Computed values

Li2CdCl2Br2 [Cmmm]; r²SCAN; unit cell volume (Z = 2) 318.8 Å³
CoO(SO4) [C2/c]; r²SCAN+U; unit cell volume 319.5 Å³; number of atoms in the cell 28
TaRuRhCu [Pmmm]; GGA-PBEsol; unit cell volume 55.24 Å³; number of formula units Z 1
tetragonal LaNi2Ge2 [#139]; r²SCAN; unit cell volume (Z = 2) 173.3 Å³
Li4V5Cr3O16 [Cm]; PBE+U; unit cell volume 575.7 Å³; number of atoms in the cell 56
tetragonal Sr2RhAuN [#123]; PET-OMat-S (machine-learned potential); unit cell volume 112.0 Å³; number of formula units Z 1
hexagonal NaPt3B [#191]; GGA-PBEsol; unit cell volume 146.1 Å³; number of formula units Z 2; volume per atom 14.61 Å³
monoclinic AuSeBr [#14]; rev-vdW-DF2; unit cell volume 338.3 Å³; number of formula units Z 4; volume per atom 28.19 Å³
monoclinic Cd3TeSe2 [#8]; Stillinger-Weber (force field); unit cell volume 712.3 Å³; number of formula units Z 4; volume per atom 29.68 Å³
cubic LaAgO3 [#221]; WC; unit cell volume 66.95 Å³; number of atoms in the cell 5
tetragonal Zr4PdAu [#123]; r²SCAN+SOC; unit cell volume (6 atoms) 123.3 Å³
monoclinic Sb2AsTe [#12]; PET-MAD-S 1.6 (machine-learned potential) (remark: doubtful); unit cell volume 890.7 Å³; number of atoms in the cell 32
tetragonal Ru4ZnGa5 [#123]; r²SCAN+SOC; unit cell volume (Z = 1) 137.5 Å³
tetragonal Ti2RuZn [#123]; PET-OMat-S (machine-learned potential); unit cell volume 60.36 Å³; number of formula units Z 1
cubic Hf16Ni31HgAl16 [#217]; r²SCAN; unit cell volume 1787 Å³; number of formula units Z 2; volume per atom 13.96 Å³
ZrVC2 [P4/mmm]; GGA-PBE; unit cell volume (Z = 1) 44.45 Å³; volume per atom 11.11 Å³
SnWO5 [Pm]; PET-OMat-S (machine-learned potential); unit cell volume 99.56 Å³; number of atoms in the cell 7
TiNbC [R3m]; r²SCAN; unit cell volume (hexagonal axes) 123.0 Å³; number of atoms in the cell 9
BaZn2GaSn [I4mm]; r²SCAN; unit cell volume (10 atoms) 238.0 Å³
rock-salt scandium nitride [#225]; GGA-PBEsol; unit cell volume (8 atoms) 89.47 Å³
orthorhombic BaThBi4 [#63]; r²SCAN+rVV10; unit cell volume 821.3 Å³; number of formula units Z 4; volume per atom 34.22 Å³
Zr2InC MAX phase [P63/mmc]; SevenNet-0 (machine-learned potential); unit cell volume 148.6 Å³; number of atoms in the cell 8
monoclinic TiSi2O6 [#15]; HSE; unit cell volume (36 atoms) 419.8 Å³
Sn7C [Amm2]; PW91; unit cell volume 494.7 Å³; number of formula units Z 2; volume per atom 30.92 Å³